{"compound": "BaWTeO5F2", "space_group": "#14", "system": "missing Te atom", "method": "r²SCAN with HSE06 band edges", "remark": "further charges may be stable", "transition level above valence band (+2/0) [eV]": 1.10, "transition level below conduction band (+2/0) [eV]": 3.43, "transition level above valence band (0/-2) [eV]": 1.59, "transition level below conduction band (0/-2) [eV]": 2.94, "transition level above valence band (-2/-3) [eV]": 2.74, "transition level below conduction band (-2/-3) [eV]": 1.80}
{"compound": "alpha-quartz SiO2", "space_group": "P3221", "system": "C on Si's site next to interstitial H", "method": "HSE", "transition level above valence band (+1/-1) [eV]": 4.95, "transition level below conduction band (+1/-1) [eV]": 2.83}